Simulation summary

Crystal & Space group & System & Functional & Electronic specific-heat coefficient γ [mJ/(mol K²)] \\
\hline
MnAl12 & Im-3 & - & PBEsol+DMFT & 7.58 \\
LaMnRuP2 & C2 & - & PBEsol+DMFT & 9.270 \\
VWB4 & Pmmm & -2% uniaxial strain along [100] & PBEsol+DMFT & 8.130 \\
Sc2NbZn & P4/mmm & -1.2% biaxial strain parallel to (100) & PBEsol+DMFT & 9.284 \\
PtNi2 & Cmcm & - & PBEsol+DMFT & 33.87 \\
NbCrN & P4/nmm & +0.8% biaxial strain in the (100) plane & PBEsol+DMFT & 3.063 \\
MnGaB & C2/m & - & PBEsol+DMFT & 4.245 \\
Ti3O & R-3c & - & PBEsol+DMFT & 5.520 \\
InVSe2 & P-6m2 & shear strain of +2.25% between the [0001] and [1-100] directions & PBEsol+DMFT & 5.872 \\
V3Mn4Ga & Pmmm & - & PBEsol+DMFT & 28.776 \\
Pt5NiCu4 & P4/mmm & - & PBEsol+DMFT & 41.16 \\
Mg2V3O8 & P63mc & on the lattice of Mg2Mo3O8 & PBEsol+DMFT & 63.80 \\